DFT results

According to r2SCAN with HSE06 band edges, Ag vacancy in Ag2SO3 (space group P21/c) (site 4e at 0.07 0.02 0.2, in the growth that favours it most) (remark: further charges may be stable) has a formation energy with the Fermi level at midgap of -0.19 eV.

At the r2SCAN with HSE06 band edges level, H in an interstitial position in GeIrSe (space group P2_1, No. 4) (growth conditions most conducive to defect formation) (remark: further charges may be stable) shows a formation energy with the Fermi level at midgap of 1.07 eV.

According to r2SCAN with HSE06 band edges, a Tb atom occupying a Cu lattice site in CuAl3P2Se2 (space group P-4m2, No. 115) (growth conditions most conducive to defect formation) (remark: further charges may be stable) has a formation energy with the Fermi level at midgap of 2.75 eV.

At the r2SCAN with HSE06 band edges level, the O vacancy in LaNb7O12 (space group P2_1/c, No. 14) (2a site (0, 0, 0), most favorable growth conditions for the defect) (remark: further charges may be stable) shows a formation energy with the Fermi level at midgap of 1.51 eV.

At the r2SCAN with HSE06 band edges level, a Ce atom occupying a Lu lattice site in M-fergusonite lutetium niobate (growth conditions most conducive to defect formation) (remark: further charges may be stable) shows a formation energy with the Fermi level at midgap of -0.20 eV.

At the r2SCAN with HSE06 band edges level, a F atom occupying an O lattice site in magnesium selenite (space group Pnma, No. 62) (position 8d, fractional coordinates 0.18, 0.08, 0.36, growth limit with the lowest E_form for this defect) shows a formation energy with the Fermi level at midgap of 1.83 eV.

At the r2SCAN with HSE06 band edges level, F on O's site in breyite (CaSiO3) (space group P-1) (site 2i at 0.45 0.69 0.86, in the growth that favours it most) shows a formation energy with the Fermi level at midgap of 1.32 eV.

At the r2SCAN with HSE06 band edges level, a Mg atom occupying a Cu lattice site in Cu2CdGeTeS3 (space group Cm, No. 8) (growth conditions most conducive to defect formation) shows a formation energy with the Fermi level at midgap of 0.74 eV.

According to r2SCAN+rVV10 with HSE06 band edges, a Li atom occupying a Ca lattice site in SrCaSe2 (space group P4/nmm, No. 129) (growth conditions most conducive to defect formation) (remark: further charges may be stable) has a formation energy with the Fermi level at midgap of 0.16 eV.

According to r2SCAN+rVV10 with HSE06 band edges, a Se self-interstitial in Mg2In2Se5 (space group P-3m1, No. 164) (growth conditions most conducive to defect formation) has a formation energy with the Fermi level at midgap of 1.42 eV.

At the r2SCAN with HSE06 band edges level, an As atom occupying a P lattice site in Ag3Sn2Ge3P6 (space group I-43m, No. 217) (growth conditions most conducive to defect formation) shows a formation energy with the Fermi level at midgap of -0.02 eV.

According to r2SCAN with HSE06 band edges, a Be atom occupying an In lattice site in bixbyite indium oxide (space group Ia-3, No. 206) (position 24d, fractional coordinates 0.28, 0, 0.25, growth limit with the lowest E_form for this defect) has a formation energy with the Fermi level at midgap of 3.40 eV.

According to r2SCAN+rVV10 with HSE06 band edges, Cu on Mg's site in Cu2MgSiTe4 (space group I-42m) (in the growth that favours it most) has a formation energy with the Fermi level at midgap of -0.19 eV.

At the r2SCAN with HSE06 band edges level, Mo in an interstitial position in 4H-silicon carbide (growth conditions most conducive to defect formation) shows a formation energy with the Fermi level at midgap of 8.71 eV.

At the r2SCAN with HSE06 band edges level, an Y atom occupying a Sr lattice site in strontium lanthanum gallate (space group I4mm, No. 107) (growth conditions most conducive to defect formation) (remark: further charges may be stable) shows a formation energy with the Fermi level at midgap of -0.23 eV.

According to r2SCAN with HSE06 band edges, a N atom occupying an O lattice site in LiTa3O8 (space group C2/c, No. 15) (at (0.12, 0.2, 0.6), Wyckoff 8f, defect E_form minimized over allowed chemical potentials) has a formation energy with the Fermi level at midgap of 2.05 eV.

According to r2SCAN+rVV10 with HSE06 band edges, a N atom occupying a S lattice site in CdInPS (space group R3m, No. 160) (growth conditions most conducive to defect formation) has a formation energy with the Fermi level at midgap of 2.32 eV.

According to r2SCAN+rVV10 with HSE06 band edges, Li in an interstitial position in shcherbinaite (vanadium pentoxide) (growth conditions most conducive to defect formation) (remark: further charges may be stable) has a formation energy with the Fermi level at midgap of -0.60 eV.

At the r2SCAN with HSE06 band edges level, a S atom occupying a P lattice site in Ag2Cd3P10 (space group R3m, No. 160) (9b site (0.18, 0.82, 0.24), under growth conditions most favorable to the defect) shows a formation energy with the Fermi level at midgap of 1.30 eV.

At the r2SCAN with HSE06 band edges level, an O atom occupying a Se lattice site in pyrite-type MgSe2 (growth conditions most conducive to defect formation) shows a formation energy with the Fermi level at midgap of 2.24 eV.

According to r2SCAN with HSE06 band edges, a Si atom occupying a P lattice site in c-boron phosphide (growth conditions most conducive to defect formation) has a formation energy with the Fermi level at midgap of 0.77 eV.

At the r2SCAN+rVV10 with HSE06 band edges level, a H self-interstitial in Na2SiO2(OH)2·4H2O (space group P-1, No. 2) (growth conditions most conducive to defect formation) shows a formation energy with the Fermi level at midgap of 0.99 eV.

According to r2SCAN with HSE06 band edges, interstitial H in ZrAuIn (space group F-43m) (in the growth that favours it most) has a formation energy with the Fermi level at midgap of 1.25 eV.

At the r2SCAN with HSE06 band edges level, interstitial H in Ba3Sc(CO3)F7 (space group Cmcm) (in the growth that favours it most) shows a formation energy with the Fermi level at midgap of 1.71 eV.

According to r2SCAN with HSE06 band edges, Ba on Cs's site in Cs2LiAl3F12 (space group R-3m) (in the growth that favours it most) has a formation energy with the Fermi level at midgap of -0.95 eV.

According to r2SCAN+rVV10 with HSE06 band edges, the Cd vacancy in CdZnSe2 (space group P3m1, No. 156) (growth conditions most conducive to defect formation) (remark: further charges may be stable) has a formation energy with the Fermi level at midgap of 1.19 eV.

According to r2SCAN+rVV10 with HSE06 band edges, H in an interstitial position in Cd4Te3S (space group Pmn2_1, No. 31) (growth conditions most conducive to defect formation) has a formation energy with the Fermi level at midgap of 1.56 eV.

According to r2SCAN with HSE06 band edges, a F atom occupying a Se lattice site in Ag2Ga2SeS3 (space group C2, No. 5) (growth conditions most conducive to defect formation) has a formation energy with the Fermi level at midgap of 1.19 eV.

According to r2SCAN with HSE06 band edges, a F atom occupying an O lattice site in yttrium scandate (space group Ibca, No. 73) (at (0.11, 0.15, 0.87), Wyckoff 16f, defect E_form minimized over allowed chemical potentials) has a formation energy with the Fermi level at midgap of -1.37 eV.

According to r2SCAN with HSE06 band edges, Mg on Y's site in Sr6Y2Ga4O15 (space group C2) (in the growth that favours it most) has a formation energy with the Fermi level at midgap of -0.09 eV.

At the r2SCAN+rVV10 with HSE06 band edges level, a Se-on-Sn antisite in Zr3Sn2Se8 (space group C2/m, No. 12) (growth conditions most conducive to defect formation) (remark: further charges may be stable) shows a formation energy with the Fermi level at midgap of 1.18 eV.

According to r2SCAN with HSE06 band edges, interstitial K in KBH4 (space group P42/nmc) (in equilibrium with the phases into which the crystal would decompose) (remark: further charges may be stable) has a formation energy with the Fermi level at midgap of -0.55 eV.